* tetragonal Ca1 Mg1 Y1 Zn1 in P4mm: DFT-r2SCAN calculated band-gap energy 0.00 eV
* orthorhombic Al1 Mo1 Nb1 in Imma: DFT-PBEsol polycrystalline P-wave velocity 6.357 km/s, isotropic aggregate V$_{S}$ 3.304 km/s, Debye characteristic temperature from elastic data 435.9 K
* Sc6CSe5 in C2/m: DFT-HSE06 calculated band-gap energy 0.00 eV
* trigonal Ag1 F6 Fr1 Ge1 in P312: DFT-HSE06 calculated smallest direct band-gap energy E$_{g}$,dir 4.97 eV, calculated electronic band gap E$_{g}$ with SOC included 4.84 eV, calculated direct band gap with SOC 4.84 eV
* V2Pd9Ga in P4/mmm: DFT-r2SCAN EFG V$_{zz}$ (V) -2.06 ×10²¹ V/m², V-site field-gradient asymmetry parameter 0.00, V NQCC (absolute value) 2.59 MHz, position of the highest-frequency peak in the vanadium NQR spectrum 0.554 MHz, EFG V$_{zz}$ (Ga) 0.64 ×10²¹ V/m², Ga-site field-gradient asymmetry parameter 0.00
* orthorhombic Ga2 O5 Pb1 in Cmcm: DFT-r2SCAN gallium 4p occupation number per atom 0.7, mean energy of the filled gallium 4p states measured from the valence band edge -3.11 eV, oxygen 2p occupation number per atom 4.9, mean energy of the filled oxygen 2p states measured from the valence band edge -2.08 eV
* trigonal Bi1 Ni2 Se3 in P-3m1: DFT-r2SCAN EFG V$_{zz}$ (Bi) 17.5 ×10²¹ V/m², Bi-site field-gradient asymmetry parameter 0.20, Bi NQCC (absolute value) 178 MHz, position of the highest-frequency peak in the bismuth NQR spectrum 29.6 MHz, EFG V$_{zz}$ (Se) -6.12 ×10²¹ V/m², Se-site field-gradient asymmetry parameter 0.40
* MgSe$_{1-x}$Te$_{x}$ (x = 0.75)/Hg$_{x}$Zn$_{1-x}$Te (x = 0.6875) heterojunction (substrate: MgS$_{0.125}$Te$_{0.875}$(001)): HSE06 + spin-orbit coupling CBM of Hg$_{0.6875}$Zn$_{0.3125}$Te relative to MgSe$_{0.25}$Te$_{0.75}$ -1.457 eV, VBM of MgSe$_{0.25}$Te$_{0.75}$ relative to Hg$_{0.6875}$Zn$_{0.3125}$Te -1.090 eV, calculated band gap of MgSe$_{0.25}$Te$_{0.75}$ 2.825 eV, calculated band gap of Hg$_{0.6875}$Zn$_{0.3125}$Te 0.278 eV
* triclinic F6 Ru1 V1 in P-1: r2SCAN+U calculated smallest direct band-gap energy E$_{g}$,dir 0.67 eV
* tetragonal Al1 Pt1 Ta1 in I4mm: DFT-r2SCAN volume per atom 15.5 Å3/atom
* monoclinic Br1 C5 F2 I2 N1 in P2$_{1}$/c, on the lattice of C5H2BrI2N: DD-PBE0+SOC calculated minimum direct energy gap 4.358 eV
* tetragonal In2 Ir1 Pd1 Sr1 in P4/nmm: DFT-r2SCAN electronic DOS at the Fermi energy 0.49 per eV per atom
* monoclinic thorium dicarbide: DFT-r2SCAN shear modulus μ 52 GPa, elastic modulus 136 GPa
* trigonal Li2 S1 Sn1 Te2 in P3m1: DFT-HSE06 lowest optical-branch frequency at the BZ center (negative for an imaginary mode) 29.99 cm-1
* Ca2Ni3PtP4 in P-4m2: DFT-r2SCAN 450 nm reflectance 35 %, 550 nm reflectance 52 %, 633 nm reflectance 58 %, 650 nm reflectance 59 %
* NaTlRaO3 in C2/c: DFT-r2SCAN energy spacing of the two uppermost valence bands 0.17 eV